Calculations on monoclinic Lu2Ge2O7 (C2/m) with r2SCAN yield a static dielectric constant κ of 13.6.

Calculations on monoclinic Mg2CoSi2 (C2/m) with r2SCAN yield a bare intraband plasma frequency ħω_p of 4.00 eV, a minimum principal-axis bare plasma energy ħω_p,min of 3.10 eV, a lowest plasmon energy ħω_pl of 16.84 eV, an opaque-surface solar absorptance α_sol of 46 %, a T_vis of a 10 nm film of 25 % and a bandwidth of hyperbolic dispersion of 0.00 eV.

With r2SCAN+rVV10, we obtain for tetragonal Tl4Cu3AgS4 (I-42m) a CBM effective mass of 0.31 m₀.

With r2SCAN, we obtain for rhombohedral Co2S3 (R-3) a magnetic moment per atom of 0.23 μB/atom.

With r2SCAN, we obtain for tetragonal Pt2Ag (I4/mmm) an in-plane ρ0 × λ (⊥ c) of 5.874 10⁻¹⁶ Ω m² and a ρλ along the c-axis of 11.81 10⁻¹⁶ Ω m².

With r2SCAN with HSE06 band edges, we obtain for a-HfO2 with a Mg3La overlayer (remark: a learned potential made the glass; doubtful) a p-type barrier height of 4.65 eV.

With r2SCAN, we obtain for Ca3IrSi3 (Cm) (no spin) an enthalpy of formation of -0.67 eV atom⁻¹.

With r2SCAN, we obtain for monoclinic La4Cu2ZnMoO12 (C2/m) a conduction-band effective mass along b of 41 m₀ and an electron mass 5° off the [101] direction of 42 m₀.

With r2SCAN+rVV10, we obtain for monoclinic Cs4Ge2S7 (C2/c) an electric field gradient Vzz at Ge of -9.86 ×10²¹ V/m², a η of the EFG at Ge of 0.88, an unsigned quadrupole coupling constant (QCC) of Ge of 46.7 MHz and a highest ν_NQR(Ge) of 7.28 MHz.

With r2SCAN, we obtain for hexagonal SnNbS2 (P6_3/mmc) an elastic constant C11 of 154 GPa, an elastic constant C12 of 51.8 GPa, an elastic constant C13 of 21.4 GPa, an elastic constant C33 of 190 GPa and an elastic constant C44 of 11.9 GPa.

With r2SCAN, we obtain for monoclinic EuTiV2O8 (C2) a plasma frequency of 0.90 eV, a root mean square (RMS) electron velocity on the Fermi surface of 0.85 ×10⁵ m/s, a ρ0 × λ of 85.9 ×10⁻¹⁶ Ω m², a lowest plasma frequency ωp of 0.25 eV, a maximum plasma frequency of 1.18 eV and a product of resistivity and electron mean free path along the most favourable axis of 61.4 ×10⁻¹⁶ Ω m².

Calculations on cubic BAs (temperature: 150) with r2SCAN+rVV10 yield a highest principal lattice thermal conductivity (LTC) at 150 K from an r2SCAN phonon BTE calculation of 3418.13 W m⁻¹ K⁻¹, an average LTC at 150 K excluding isotope scattering, from r2SCAN Boltzmann transport calculations of 5893.46 W m⁻¹ K⁻¹, a fractional four-phonon contribution to the inverse lifetime of heat-carrying phonons at 150 K from Boltzmann transport theory at the r2SCAN level of 4.91 %, a phonon MFP at 50% of cumulative κL at 150 K from the Boltzmann transport equation with r2SCAN of 3674.7 nm, a κL along a at 150 K (BTE, r2SCAN) of 3418.13 W m⁻¹ K⁻¹ and a BTE-calculated b-direction phonon thermal conductivity κph at 150 K in r2SCAN of 3418.13 W m⁻¹ K⁻¹.

Calculations on chalcopyrite MgSiP2 with r2SCAN (remark: signs depend on the cell's orientation) yield a d14 coefficient for second-harmonic generation of 39.4 pm/V.

Calculations on monoclinic YAsO3 (P2_1/c) with r2SCAN+rVV10 yield a cell volume per atom of 12.7 Å3/atom.

Calculations on migration of the Ag vacancy in chalcopyrite AgGaTe2 (ion charge: 1, path: the easiest) with r2SCAN+rVV10 on a learned potential's paths yield a migration barrier of 0.53 eV.

With r2SCAN, we obtain for orthorhombic CuHg2AlTe4 (P222_1) (temperature: 300) an average LTC at 300 K excluding isotope scattering, from r2SCAN Boltzmann transport calculations of 0.63 W m⁻¹ K⁻¹, a 4-phonon to total scattering rate ratio τ_4ph⁻¹/τ_tot⁻¹ for heat-carrying modes at 300 K (r2SCAN) of 39 % and a phonon MFP at 50% of cumulative κL at 300 K from the Boltzmann transport equation with r2SCAN of 7.8 nm.